We ran r²SCAN+rVV10 on a MnS(100)/NbRuSb(110) stack and found that its work of separation is 1.43 J/m², its shortest distance across is 2.51 Å and its interface dipole is -0.24 eV.

We ran r²SCAN+rVV10 on an In(001)/NbSi2(10-10) stack and found that its work of separation is 1.99 J/m², its shortest distance across is 2.90 Å and its contact potential is 0.34 eV.

We ran r²SCAN+rVV10 on a SrNbO3(101)/Mg(0001) stack and found that its work of separation is 1.04 J/m², its shortest distance across is 2.12 Å and its contact potential is -1.84 eV.

When a SiSe2(010)/MoO3(100) stack is calculated with r²SCAN+rVV10, the work of separation is 0.14 J/m², the shortest distance across is 3.14 Å and the interface dipole is -0.75 eV.

We ran r²SCAN+rVV10 on P4/ncc Sr3SiO5(101) on Fm-3m LiI(100) and found that its work of separation is 0.798 J/m², its shortest distance across is 1.73 Å and its interface dipole is -0.270 eV.

When an Y2GeO5(20-1)/HfSiO4(100) stack is calculated with r²SCAN+rVV10, the work of separation is 1.02 J/m², the shortest distance across is 2.09 Å and the interface dipole is -1.01 eV.

When I4/mcm Hf2Si(211) on Im-3m W(110) is calculated with r²SCAN+rVV10, the work of separation is 5.11 J/m², the shortest distance across is 2.47 Å and the contact potential is -0.738 eV.

We ran r²SCAN+rVV10 on a K2S(110)/t-HfO2(100) stack and found that its work of separation is 1.33 J/m², its shortest distance across is 2.59 Å and its interface dipole is -1.13 eV.

We ran r²SCAN+rVV10 on P63/mmc Co(0001) on Cmce P(010) (remark: this method failed a lab check: work of separation) and found that its work of separation is 2.01 J/m².

We ran r²SCAN+rVV10 on R3m BaTiO3(11-20) on Pm-3m Ca3BiN(110) and found that its work of separation is 1.01 J/m² and its shortest distance across is 2.22 Å.

We ran r²SCAN+rVV10 on a Nb2Se9(001)/BeSe(100) stack and found that its work of separation is 0.282 J/m², its shortest distance across is 2.19 Å and its interface dipole is -0.540 eV.

We ran r²SCAN+rVV10 on a SiC2N4(100)/HgCdO2(100) stack and found that its work of separation is 1.46 J/m², its shortest distance across is 1.66 Å and its interface dipole is 1.89 eV.